First-principles data

* W₂Rh₃Zn intermetallic [#123]: r²SCAN field gradient Vzz (W) 5.25 ×10²¹ V/m², field gradient's asymmetry (W) 0.00, field gradient Vzz (Zn) 0.45 ×10²¹ V/m², field gradient's asymmetry (Zn) 0.00, quadrupole coupling size (Zn) 1.31 MHz, highest NQR line (Zn) 0.394 MHz
* HgSn₂Se₃ (mercury tin selenide) [#139]: LDA volume 24 Å³/atom
* EuZrI₆ (europium zirconium iodide) [#15]: r2SCAN+rVV10 mean Bader basin volume (Eu) 21.2 Å³, mean Bader basin volume (Zr) 14.5 Å³, mean Bader basin volume (I) 49.6 Å³
* Zn₉SnS₁₀ (zinc tin sulfide) [#5]: r²SCAN net magnetic moment 0.0 μB/atom
* WRuB [C2/m]: r²SCAN elastic constant (C11) 483 GPa, elastic constant (C12) 269 GPa, elastic constant (C13) 303 GPa, elastic constant (C22) 550 GPa, elastic constant (C23) 211 GPa, elastic constant (C33) 450 GPa
* TaWNi₆ intermetallic [#25]: r²SCAN unscreened plasma energy of free electrons 3.30 eV, least unscreened plasma energy over polarisations 2.42 eV, lowest plasmon 16.25 eV, sunlight absorbed by an opaque piece 41 %, daylight through a 10 nm film 12 %, width of hyperbolic range 0.00 eV
* Zr₄NiBi₂ intermetallic [#140]: r²SCAN field gradient Vzz (Zr) 5.15 ×10²¹ V/m², field gradient's asymmetry (Zr) 0.07, quadrupole coupling size (Zr) 21.9 MHz, highest NQR line (Zr) 6.57 MHz, field gradient Vzz (Ni) 4.77 ×10²¹ V/m², field gradient's asymmetry (Ni) 0.00
* YScW₂N₆ (yttrium scandium tungsten nitride) [#15], free carriers (electrons): r2SCAN + SOC Seebeck coefficient at 900 K (doping 1e+18 per cm³) -722 μV/K, Seebeck coefficient at 900 K (doping 1e+19 per cm³) -523 μV/K, Seebeck coefficient at 900 K (doping 1e+20 per cm³) -327 μV/K, Seebeck coefficient at 900 K (doping 1e+21 per cm³) -142 μV/K